1. Sr2MgAs2 (space group Cmc21), interstitial H: r2SCAN+rVV10 with HSE06 band edges ε(+/-) − Ev 0.83 eV, Ec − ε(+/-) 1.02 eV
2. c-indium oxide, N substitutional on O paired with H at an interstitial site: r2SCAN meta-GGA (remark: N_O–H_i(+4) may not be converged) ε(4+/3+) − Ev 0.16 eV
3. baddeleyite-type hafnium oxide, Al substitutional on Hf: PBE0 acceptor ionization energy (0/-) 1.22 eV
4. WZ indium phosphide, Si substitutional on P: r2SCAN+rVV10 with HSE06 band edges acceptor ionization energy (0/-) 0.09 eV, Ec − ε(0/-) 1.39 eV [measured: InP (F-43m): defect level above the valence band = 0.03 eV (for Si, acceptor), defect level above the valence band = 31 meV (for Si, acceptor, approximate, deduced from luminescence)]
5. indium sulfide (In2S3) (space group I41/amd), In vacancy, at (0, 0.25, 0.2) on a 8e lattice site: r2SCAN with HSE06 band edges ε(3+/+) − Ev 0.81 eV, Ec − ε(3+/+) 1.06 eV, ε(+/3-) − Ev 1.15 eV, Ec − ε(+/3-) 0.71 eV
6. Si2ON2 (space group Cmc21), O vacancy: r2SCAN with HSE06 band edges (remark: further charges may be stable) ε(2+/0) − Ev 1.32 eV, Ec − ε(2+/0) 5.29 eV, acceptor ionization energy (0/-) 5.72 eV, Ec − ε(0/-) 0.89 eV, ε(-/2-) − Ev 6.44 eV, Ec − ε(-/2-) 0.16 eV
7. ZnSnP14 (space group Pnma), O on P's site, site 8d at 0.14 0.05 0.12: HSE06 hybrid DFT ε(+/-) − Ev 1.29 eV, Ec − ε(+/-) 0.59 eV
8. Mg2GeSiN4 (space group Pmn21), Li substitutional on Mg: r2SCAN with HSE06 band edges (remark: further charges may be stable) acceptor ionization energy (0/-) 1.13 eV, Ec − ε(0/-) 2.84 eV
9. YSnF7 (space group P21/c), Mg substitutional on Y: HSE06 hybrid DFT (remark: further charges may be stable) ε(+/0) − Ev 1.28 eV, donor ionization energy (+/0) 6.39 eV, acceptor ionization energy (0/-) 1.86 eV, Ec − ε(0/-) 5.81 eV
10. Sr6YAl(BO3)6 (space group R-3), Si substitutional on B: r2SCAN with HSE06 band edges ε(+/-) − Ev 4.76 eV, Ec − ε(+/-) 2.06 eV
11. sodium hexafluoroscandate (Na3ScF6) (space group P21/c), H at an interstitial site: DD-RSH-CAM ε(+/-) − Ev 9.84 eV, Ec − ε(+/-) 4.09 eV
12. LaTa3O9 (space group Pnma), N substitutional on O, Wyckoff 8d, x = 0.03, y = 0.03, z = 0.16: r2SCAN with HSE06 band edges ε(3+/2+) − Ev 0.93 eV, Ec − ε(3+/2+) 3.37 eV
13. A-type yttrium oxide, H at an interstitial site: HSE06 hybrid DFT ε(+/-) − Ev 3.47 eV, Ec − ε(+/-) 2.27 eV
14. Y2ZnO4 (space group C2/m), Y on Zn's site: HSE06 hybrid DFT (remark: further charges may be stable) ε(+/-) − Ev 3.43 eV, Ec − ε(+/-) 1.20 eV, ε(-/3-) − Ev 3.69 eV, Ec − ε(-/3-) 0.94 eV
15. BiInS3 (space group P21/m), Sn substitutional on Bi: HSE06 hybrid DFT ε(+/-) − Ev 1.18 eV, Ec − ε(+/-) 0.79 eV
16. zircon-type scandium arsenate (space group I41/amd), N substitutional on O: r2SCAN with HSE06 band edges (remark: further charges may be stable) acceptor ionization energy (0/-) 2.67 eV, Ec − ε(0/-) 3.33 eV
17. GaAl3P4 (space group P-43m), Ga vacancy: HSE06 hybrid DFT ε(2-/3-) − Ev 1.71 eV, Ec − ε(2-/3-) 0.60 eV
18. monoclinic Bi2Te2O5(TeO3)2, native Bi interstitial: r2SCAN with HSE06 band edges (remark: further charges may be stable) ε(+/-) − Ev 2.30 eV, Ec − ε(+/-) 1.77 eV
19. NaGaO2 (space group Pna21), Ga on Na's site: r2SCAN with HSE06 band edges (remark: further charges may be stable) ε(2+/+) − Ev 3.35 eV, Ec − ε(2+/+) 1.31 eV, ε(+/0) − Ev 3.38 eV, donor ionization energy (+/0) 1.27 eV
20. diamond (carbon), Pd on a lattice site: r2SCAN with HSE06 band edges ε(-/2-) − Ev 4.97 eV, Ec − ε(-/2-) 0.34 eV
21. BaMgO2 (space group P4/nmm), interstitial H: HSE06 hybrid DFT ε(+/-) − Ev 3.13 eV, Ec − ε(+/-) 1.05 eV
22. Ba4SrSn5O15 (space group R-3m), O vacancy, site 9e at 0.5 0 0: DD-RSH-CAM (remark: further charges may be stable; The perfect crystal gains by a distortion that a defect or a carrier set off in another calculation, so it is probably unstable at 0 K, and these numbers are for the undistorted form) ε(2+/+) − Ev 3.41 eV, Ec − ε(2+/+) 0.46 eV, ε(+/0) − Ev 3.52 eV, donor ionization energy (+/0) 0.35 eV
23. ThNBr (space group P4/nmm), Nb on Th's site: r2SCAN+rVV10 with HSE06 band edges ε(+/0) − Ev 1.83 eV, donor ionization energy (+/0) 1.79 eV, acceptor ionization energy (0/-) 3.33 eV, Ec − ε(0/-) 0.29 eV
24. CaGaO(BO3) (space group Ccc2), Ga-on-Ca antisite: HSE06 hybrid DFT ε(+/-) − Ev 4.12 eV, Ec − ε(+/-) 1.74 eV
25. ordered CdTe0.75Se0.25 (space group R3m), N substitutional on Se: HSE06 hybrid DFT (remark: further charges may be stable) acceptor ionization energy (0/-) 0.07 eV, Ec − ε(0/-) 1.12 eV
26. silicon pyrophosphate (SiP2O7) (space group P63/m), Si vacancy: HSE06 hybrid DFT ε(3-/4-) − Ev 4.41 eV, Ec − ε(3-/4-) 3.78 eV
27. kesterite Ag2ZnSnTe4, H at an interstitial site: HSE06 hybrid DFT ε(+/-) − Ev 0.72 eV, Ec − ε(+/-) 0.16 eV
28. Ca4Bi2O (space group I4/mmm), Sn on Bi's site: r2SCAN+rVV10 with HSE06 band edges acceptor ionization energy (0/-) 0.01 eV, Ec − ε(0/-) 1.41 eV
29. La2O2(SO4) (space group C2/c), F on O's site, site 8f at 0.25 0.49 0.62: HSE06 hybrid DFT ε(+/0) − Ev 6.00 eV, donor ionization energy (+/0) 0.79 eV, acceptor ionization energy (0/-) 6.40 eV, Ec − ε(0/-) 0.39 eV
30. GeAsSe (space group C2/m), F substitutional on Se: r2SCAN+rVV10 with HSE06 band edges ε(+/-) − Ev 0.26 eV, Ec − ε(+/-) 0.82 eV
31. Tl2SiS3 (space group P-1), Tl-on-S antisite, on the 2i (0.13, 0.51, 0.23) site: HSE06 hybrid DFT (remark: further charges may be stable) ε(3+/+) − Ev 0.80 eV, Ec − ε(3+/+) 1.84 eV, ε(+/0) − Ev 1.94 eV, donor ionization energy (+/0) 0.70 eV, acceptor ionization energy (0/-) 2.04 eV, Ec − ε(0/-) 0.60 eV
32. zinc-blende beryllium telluride, native Be interstitial: HSE06 hybrid DFT ε(2+/+) − Ev 1.23 eV, Ec − ε(2+/+) 1.46 eV, ε(+/0) − Ev 1.74 eV, donor ionization energy (+/0) 0.95 eV, ε(0/2-) − Ev 1.92 eV, Ec − ε(0/2-) 0.78 eV